Simulation summary

When triclinic Ag4Mg7Ga4SnSe16 (P1) is calculated with HSEsol, the net moment is 0.00 μB/formula unit.
We ran r2SCAN on tetragonal MnIrPt (I4mm) and found that its net moment is 0.00 μB/formula unit.
When monoclinic calcium tellurite (P21) is calculated with HSE06, the net moment is 0.00 μB/formula unit.
When triclinic Gd8InAl7O24 (P-1) is calculated with r2SCAN, the net moment is 0.00 μB/formula unit.
When orthorhombic Mn7Co5Po2 (Amm2) is calculated with r2SCAN (remark: the magnetic order is undecided), the net moment is 0.00 μB/formula unit.
When orthorhombic Co2GaAl4 (Amm2) is calculated with r2SCAN, the net moment is 0.00 μB/formula unit.
When C15 LuFe2 is calculated with r2SCAN, the net moment is 3.7 μB/formula unit.
We ran PBE on LaAs2FeO6 (R3m) (remark: another spin order may be lower) and found that its net moment is 5.0 μB/formula unit.
We ran r2SCAN on cubic Cu24MgAl7S32 (P-43m) and found that its net moment is 0.00 μB/formula unit.
When LiCa2In (Cmcm) is calculated with r2SCAN, the net moment is 0.00 μB/formula unit.
When MnCu5 (Cmmm) is calculated with HSEsol, the net moment is 4.49 μB/formula unit.
We ran r2SCAN+D4 on As2SO6 (C2) and found that its net moment is 0.00 μB/formula unit.